Simulation summary

Crystal; Space group; System; Theory; Remark; Result
monoclinic LaAsO₃; P2₁/m; conduction electrons; HSE06 + SOC; -; "thermoelectric power (TEP) at 900 K with doping of 1e+18 per cubic centimetre -702 μV K⁻¹; thermoelectric power (TEP) at 900 K with doping of 1e+19 per cubic centimetre -504 μV K⁻¹; thermoelectric power (TEP) at 900 K with doping of 1e+20 per cubic centimetre -308 μV K⁻¹; thermoelectric power (TEP) at 900 K with doping of 1e+21 per cubic centimetre -131 μV K⁻¹"
hexagonal CuRhO₂; P6₃/mmc; conduction electrons; HSE06 + SOC; -; "thermoelectric power (TEP) at 900 K with doping of 1e+18 per cubic centimetre -734 μV K⁻¹; thermoelectric power (TEP) at 900 K with doping of 1e+19 per cubic centimetre -536 μV K⁻¹; thermoelectric power (TEP) at 900 K with doping of 1e+20 per cubic centimetre -340 μV K⁻¹; thermoelectric power (TEP) at 900 K with doping of 1e+21 per cubic centimetre -158 μV K⁻¹"
monoclinic BaV₂O₆; C2/m; conduction electrons; r²SCAN + SOC; The electrons are so heavy that they may hop rather than move in bands, which the calculation assumes; "thermoelectric power (TEP) at 900 K with doping of 1e+18 per cubic centimetre -914 μV K⁻¹; thermoelectric power (TEP) at 900 K with doping of 1e+19 per cubic centimetre -716 μV K⁻¹; thermoelectric power (TEP) at 900 K with doping of 1e+20 per cubic centimetre -517 μV K⁻¹; thermoelectric power (TEP) at 900 K with doping of 1e+21 per cubic centimetre -316 μV K⁻¹"
orthorhombic ZnP₂; Pna2₁; conduction electrons; r²SCAN + SOC; -; "thermoelectric power (TEP) at 900 K with doping of 1e+18 per cubic centimetre -677 μV K⁻¹; thermoelectric power (TEP) at 900 K with doping of 1e+19 per cubic centimetre -479 μV K⁻¹; thermoelectric power (TEP) at 900 K with doping of 1e+20 per cubic centimetre -285 μV K⁻¹; thermoelectric power (TEP) at 900 K with doping of 1e+21 per cubic centimetre -110 μV K⁻¹"
α-ZnCl₂; -; conduction electrons; HSE06 + SOC; -; "thermoelectric power (TEP) at 900 K with doping of 1e+18 per cubic centimetre -528 μV K⁻¹; thermoelectric power (TEP) at 900 K with doping of 1e+19 per cubic centimetre -331 μV K⁻¹; thermoelectric power (TEP) at 900 K with doping of 1e+20 per cubic centimetre -151 μV K⁻¹"
Li7Ge2; Cmmm; electrons; HSE06 + SOC; -; "thermoelectric power (TEP) at 900 K with doping of 1e+18 per cubic centimetre -8 μV K⁻¹; thermoelectric power (TEP) at 900 K with doping of 1e+19 per cubic centimetre -8 μV K⁻¹; thermoelectric power (TEP) at 900 K with doping of 1e+20 per cubic centimetre -7 μV K⁻¹; thermoelectric power (TEP) at 900 K with doping of 1e+21 per cubic centimetre -1 μV K⁻¹"
monoclinic Ca₃SiN₃F; C2/c; holes; r²SCAN + SOC; -; "thermoelectric power (TEP) at 900 K with doping of 1e+18 per cubic centimetre 816 μV K⁻¹; thermoelectric power (TEP) at 900 K with doping of 1e+19 per cubic centimetre 618 μV K⁻¹; thermoelectric power (TEP) at 900 K with doping of 1e+20 per cubic centimetre 420 μV K⁻¹; thermoelectric power (TEP) at 900 K with doping of 1e+21 per cubic centimetre 224 μV K⁻¹"
rhombohedral Zn₂InSbO₆; R3; conduction electrons; HSE06 + SOC; -; "thermoelectric power (TEP) at 900 K with doping of 1e+18 per cubic centimetre -456 μV K⁻¹; thermoelectric power (TEP) at 900 K with doping of 1e+19 per cubic centimetre -262 μV K⁻¹; thermoelectric power (TEP) at 900 K with doping of 1e+20 per cubic centimetre -100 μV K⁻¹"
Y2MgTe4; C2/m; holes; r²SCAN + SOC; The undoped crystal's own electrons and holes change the coefficient by 10 μV/K or more up to 10¹⁸ per cm³ at 900 K, and the second set's often at heavier doping and lower temperature too. Those values hang on the gap, and on giving electrons and holes the same relaxation time. r2SCAN usually makes a gap too narrow. HSE06 gives these bands a gap of 1.25 eV; "thermoelectric power (TEP) at 900 K with doping of 1e+18 per cubic centimetre 531 μV K⁻¹; thermoelectric power (TEP) at 900 K with doping of 1e+19 per cubic centimetre 426 μV K⁻¹; thermoelectric power (TEP) at 900 K with doping of 1e+20 per cubic centimetre 240 μV K⁻¹; thermoelectric power (TEP) at 900 K with doping of 1e+21 per cubic centimetre 87 μV K⁻¹"
monoclinic Ca₂Ge₃O₈; C2/m; conduction electrons; r²SCAN + SOC; -; "thermoelectric power (TEP) at 900 K with doping of 1e+18 per cubic centimetre -519 μV K⁻¹; thermoelectric power (TEP) at 900 K with doping of 1e+19 per cubic centimetre -323 μV K⁻¹; thermoelectric power (TEP) at 900 K with doping of 1e+20 per cubic centimetre -144 μV K⁻¹"
tetragonal CdZnGe₂P₄; I4̄; holes; r²SCAN + SOC; -; "thermoelectric power (TEP) at 900 K with doping of 1e+18 per cubic centimetre 692 μV K⁻¹; thermoelectric power (TEP) at 900 K with doping of 1e+19 per cubic centimetre 496 μV K⁻¹; thermoelectric power (TEP) at 900 K with doping of 1e+20 per cubic centimetre 302 μV K⁻¹; thermoelectric power (TEP) at 900 K with doping of 1e+21 per cubic centimetre 131 μV K⁻¹"
delafossite YCuO₂; R3̄m; holes; r²SCAN + SOC; -; "thermoelectric power (TEP) at 900 K with doping of 1e+18 per cubic centimetre 890 μV K⁻¹; thermoelectric power (TEP) at 900 K with doping of 1e+19 per cubic centimetre 692 μV K⁻¹; thermoelectric power (TEP) at 900 K with doping of 1e+20 per cubic centimetre 494 μV K⁻¹; thermoelectric power (TEP) at 900 K with doping of 1e+21 per cubic centimetre 295 μV K⁻¹"